DFT results

With r²SCAN, we obtain for WFe4Pt5 intermetallic (P4/mmm) a total magnetic moment of 0.00 μB/formula unit.
With r²SCAN, we obtain for the niobium rhodium phosphide NbRhP (Pnma) a total magnetic moment of 0.00 μB/formula unit.
Calculations on Mn2WSi (Fm-3m) with r²SCAN yield a total magnetic moment of 0.00 μB/formula unit.
Calculations on MgCr2O(PO4)2 (Pnma) with r2SCAN+U yield a total magnetic moment of 6.00 μB/formula unit.
Calculations on the magnesium manganese oxide MgMn4O9 (P4/n) with PBE+U (remark: another spin order may be lower) yield a total magnetic moment of 12.00 μB/formula unit.
With HSE, we obtain for the radium magnesium uranium oxide Ra2MgUO6 (Fm-3m) a total magnetic moment of 0.00 μB/formula unit.
With HSE06+D3, we obtain for the rubidium indium telluride RbInTe2 (I4/mcm) a total magnetic moment of 0.00 μB/formula unit.
Calculations on ThOs2B2 (Fddd) with r²SCAN yield a total magnetic moment of 0.00 μB/formula unit.
Calculations on LiMnTcBr6 (P312) with r2SCAN+U+rVV10 (remark: the magnetic order is undecided) yield a total magnetic moment of 0.00 μB/formula unit.
Calculations on PdCo6 (C2/m) with GGA-PBEsol (remark: another spin order may be lower) yield a total magnetic moment of 10.46 μB/formula unit.
Calculations on NaTi2Ta4Bi2 intermetallic (I4/mmm) with r²SCAN yield a total magnetic moment of 0.00 μB/formula unit.
Calculations on Sc(CN2)F (P4/mbm) with HSE yield a total magnetic moment of 0.00 μB/formula unit.
With r2SCAN+rVV10, we obtain for SrZrRu3Sn2 intermetallic (P4/nmm) a total magnetic moment of 0.00 μB/formula unit.
With r²SCAN, we obtain for the calcium copper nitride CaCuN (P4_2/mmc) a total magnetic moment of 0.00 μB/formula unit.
With optB86b-vdW, we obtain for stannite-type Cu2MnS4Sn (remark: other calculations of this phase find no net moment) a total magnetic moment of 4.81 μB/formula unit.
Calculations on NbFeCoSi (F-43m) with optB88-vdW (remark: another spin order may be lower) yield a total magnetic moment of 1.98 μB/formula unit.
Calculations on ScTi2Co3 intermetallic (P4/mmm) with GGA-PBEsol yield a total magnetic moment of 0.01 μB/formula unit.
Calculations on FeTi2O5 (Cmcm) with PBEsol+SOC (remark: other calculations of this phase find no net moment) yield a total magnetic moment of 4.00 μB/formula unit.
With r²SCAN, we obtain for the lithium thallium mercury fluoride Li2TlHgF8 (I-4m2) a total magnetic moment of 0.00 μB/formula unit.
Calculations on S6Si2Zr (P2/m) with r2SCAN+D4 yield a total magnetic moment of 0.00 μB/formula unit.
With r²SCAN, we obtain for NNb2O5Sr2 (P4/nbm) a total magnetic moment of 0.00 μB/formula unit.
With r²SCAN, we obtain for GdAu2 intermetallic (P6_222) a total magnetic moment of 7.4 μB/formula unit.
With r²SCAN, we obtain for TaCo9Al2 (P4/mmm) a total magnetic moment of 13.65 μB/formula unit.
Calculations on PtNi2 intermetallic (Immm) with GGA-PBE yield a total magnetic moment of 1.72 μB/formula unit.
Calculations on the lanthanum europium oxide LaEuO3 (P3m1) with PBEsol0 yield a total magnetic moment of 6.0 μB/formula unit.
Calculations on CrF3O3Re (P1) with r2SCAN+U yield a total magnetic moment of 0.00 μB/formula unit.
Calculations on K2CuBi intermetallic (Cmcm) with r2SCAN+rVV10 yield a total magnetic moment of 0.00 μB/formula unit.
Calculations on tetragonal BaO3Ti with r²SCAN yield a total magnetic moment of 0.00 μB/formula unit.
With r²SCAN, we obtain for the gadolinium copper germanide GdCuGe (P6_3/mmc) a total magnetic moment of 0.00 μB/formula unit.
Calculations on I2NiO6 (P3) with r2SCAN+U yield a total magnetic moment of 0.00 μB/formula unit.
With r2SCAN+rVV10, we obtain for HgXe (Pm-3m) a total magnetic moment of 0.00 μB/formula unit.
Calculations on O6PbSrTe (P312) with r2SCAN+rVV10 yield a total magnetic moment of 0.00 μB/formula unit.